HSE06 + SOC run on CaPb2UO6 in P21/c, holes in the valence band finished: peak relaxation-time-normalized power factor at 300 K = 10 ×10¹⁰ W/(m K² s), peak relaxation-time-normalized power factor at 600 K = 23 ×10¹⁰ W/(m K² s), peak relaxation-time-normalized power factor at 900 K = 28 ×10¹⁰ W/(m K² s)
r²SCAN + SOC run on 3R-MoSeS in R3m, conduction electrons (remark: The undoped crystal's own electrons and holes change the coefficient by 10 μV/K or more up to 10¹⁸ per cm³ at 900 K, and the second set's often at heavier doping and lower temperature too. Those values hang on the gap, and on giving electrons and holes the same relaxation time. r2SCAN usually makes a gap too narrow. HSE06 gives these bands a gap of 1.34 eV) finished: peak relaxation-time-normalized power factor at 300 K = 34 ×10¹⁰ W/(m K² s), peak relaxation-time-normalized power factor at 600 K = 78 ×10¹⁰ W/(m K² s), peak relaxation-time-normalized power factor at 900 K = 110 ×10¹⁰ W/(m K² s)